formula  space group  system  functional  theoretical band gap E_g [eV]
InGaS2  I4/mcm  -  r²SCAN+rVV10  0.11
ZnBeSeTe  P3m1  (0001) plane strained biaxially by -1.5%  HSE06@PBE  2.27
GaO (gallium monoxide)  Pbca  -  r²SCAN+rVV10  2.47
B2AsBi  P-4m2  -  HSE03  0.72